Calculated properties

At the r2SCAN+rVV10 level, monoclinic LaBiSe3 (P21/m) shows an entropy of lattice vibrations at 50 K of 36.0 J/(mol K), an entropy of lattice vibrations at 100 K of 92.5 J/(mol K), an entropy of lattice vibrations at 200 K of 169.0 J/(mol K), an entropy of lattice vibrations at 298 K of 217.0 J/(mol K), an entropy of lattice vibrations at 600 K of 303.0 J/(mol K) and an entropy of lattice vibrations at 1000 K of 366.5 J/(mol K).
According to r²SCAN, triclinic Rb4(O2)3 (rubidium sesquioxide) (P1) has an entropy of lattice vibrations at 50 K of 73 J/(mol K), an entropy of lattice vibrations at 100 K of 173 J/(mol K), an entropy of lattice vibrations at 200 K of 308 J/(mol K), an entropy of lattice vibrations at 298 K of 395 J/(mol K), an entropy of lattice vibrations at 600 K of 557 J/(mol K) and an entropy of lattice vibrations at 1000 K of 682 J/(mol K).
According to r²SCAN, Zn4B6O12Se (I-43m) has an entropy of lattice vibrations at 50 K of 14 J/(mol K), an entropy of lattice vibrations at 100 K of 64 J/(mol K), an entropy of lattice vibrations at 200 K of 184 J/(mol K), an entropy of lattice vibrations at 298 K of 297 J/(mol K), an entropy of lattice vibrations at 600 K of 582 J/(mol K) and an entropy of lattice vibrations at 1000 K of 844 J/(mol K).
According to r2SCAN+rVV10, monoclinic PaOBr3 (protactinium oxytribromide) (C2/m) has an entropy of lattice vibrations at 50 K of 43.0 J/(mol K), an entropy of lattice vibrations at 100 K of 92.5 J/(mol K), an entropy of lattice vibrations at 200 K of 160.0 J/(mol K), an entropy of lattice vibrations at 298 K of 204.5 J/(mol K), an entropy of lattice vibrations at 600 K of 287.5 J/(mol K) and an entropy of lattice vibrations at 1000 K of 350.5 J/(mol K).
According to r²SCAN, monoclinic Ag2HgSiSe2S2 (C2) has an entropy of lattice vibrations at 50 K of 77.6 J/(mol K), an entropy of lattice vibrations at 100 K of 151.2 J/(mol K), an entropy of lattice vibrations at 200 K of 255.2 J/(mol K), an entropy of lattice vibrations at 298 K of 326.4 J/(mol K), an entropy of lattice vibrations at 600 K of 460.0 J/(mol K) and an entropy of lattice vibrations at 1000 K of 560.0 J/(mol K).
At the r2SCAN+U level, monoclinic Ba2Ni(OH)6 (P21/c) shows an entropy of lattice vibrations at 50 K of 27 J/(mol K), an entropy of lattice vibrations at 100 K of 81 J/(mol K), an entropy of lattice vibrations at 200 K of 189 J/(mol K), an entropy of lattice vibrations at 298 K of 278 J/(mol K), an entropy of lattice vibrations at 600 K of 468 J/(mol K) and an entropy of lattice vibrations at 1000 K of 626 J/(mol K).
At the r2SCAN+U level, NiGaO3 (P-1) shows an entropy of lattice vibrations at 50 K of 2.5 J/(mol K), an entropy of lattice vibrations at 100 K of 13.5 J/(mol K), an entropy of lattice vibrations at 200 K of 46.5 J/(mol K), an entropy of lattice vibrations at 298 K of 79.0 J/(mol K), an entropy of lattice vibrations at 600 K of 152.5 J/(mol K) and an entropy of lattice vibrations at 1000 K of 212.5 J/(mol K).
According to r²SCAN, Sc7In3N2 (Cmmm) has an entropy of lattice vibrations at 50 K of 23 J/(mol K), an entropy of lattice vibrations at 100 K of 94 J/(mol K), an entropy of lattice vibrations at 200 K of 229 J/(mol K), an entropy of lattice vibrations at 298 K of 330 J/(mol K), an entropy of lattice vibrations at 600 K of 527 J/(mol K) and an entropy of lattice vibrations at 1000 K of 677 J/(mol K).